First-principles data

r²SCAN with HSE06 band edges run on Sr3Co(CN)3 in P63/m, S on N's site (remark: further charges may be stable) finished: (+1/−1) thermodynamic transition level above the valence band edge = 0.58 eV, (+1/−1) thermodynamic transition level below the conduction band edge = 1.10 eV, (−1/−2) thermodynamic transition level above the valence band edge = 1.15 eV, (−1/−2) thermodynamic transition level below the conduction band edge = 0.54 eV